{"compound": "tetragonal potassium lithium oxide (KLiO)", "space_group": "P4/nmm", "method": "r²SCAN+rVV10", "total magnetic moment [μB per formula unit]": 0.00}
{"compound": "TiRuO4", "space_group": "P21/c", "method": "DFT (r2SCAN)", "remark": "other calculations of this phase find no net moment", "total magnetic moment [μB per formula unit]": 2.00}
{"compound": "monoclinic bismuth indium telluride (BiIn3Te3)", "space_group": "Cm", "method": "r²SCAN+rVV10", "total magnetic moment [μB per formula unit]": 0.00}
{"compound": "CoFe", "space_group": "Pm-3m", "method": "DFT-PBEsol", "total magnetic moment [μB per formula unit]": 4.42}
{"compound": "rhombohedral manganese cobalt nickel antimonide (Mn2CoNiSb2)", "space_group": "R3m", "method": "DFT-PBE", "remark": "another spin order may be lower", "total magnetic moment [μB per formula unit]": 7.01}
{"compound": "cubic Ta2N3", "method": "DFT (r2SCAN)", "remark": "the magnetic order is undecided", "total magnetic moment [μB per formula unit]": 0.28}
{"compound": "Ba2Nb15O32", "space_group": "R-3", "method": "DFT (r2SCAN)", "total magnetic moment [μB per formula unit]": 0.95}
{"compound": "Fe5Si", "space_group": "P2/m", "method": "DFT (r2SCAN)", "remark": "another spin order may be lower", "total magnetic moment [μB per formula unit]": 11.60}
{"compound": "triclinic Zn2(SeO3)(SeO4)", "space_group": "P1", "method": "DFT (r2SCAN)", "total magnetic moment [μB per formula unit]": 0.00}
{"compound": "tetragonal strontium ruthenium tantalum oxide (Sr2RuTaO6)", "space_group": "P4/mmm", "method": "LAK", "total magnetic moment [μB per formula unit]": 1.04}
{"compound": "rhombohedral LiCr2IO6", "space_group": "R3", "method": "sX-LDA", "remark": "another spin order may be lower", "total magnetic moment [μB per formula unit]": 6.0}
{"compound": "AgBaYTe3", "space_group": "Cmcm", "method": "r²SCAN+rVV10", "total magnetic moment [μB per formula unit]": 0.00}
{"compound": "tetragonal molybdenum cobalt zinc germanide (Mo3Co4ZnGe4)", "space_group": "I-42m", "method": "r²SCAN+rVV10", "total magnetic moment [μB per formula unit]": 0.00}
{"compound": "rhombohedral Fe3Cd2 intermetallic", "space_group": "R-3m", "method": "DFT (r2SCAN)", "total magnetic moment [μB per formula unit]": 0.00}
{"compound": "orthorhombic K3Mg3SbAs2", "space_group": "Cmme", "method": "r²SCAN+rVV10", "total magnetic moment [μB per formula unit]": 0.00}
{"compound": "V4FeGe3", "space_group": "I4/mcm", "method": "BEEF-vdW", "total magnetic moment [μB per formula unit]": 2.26}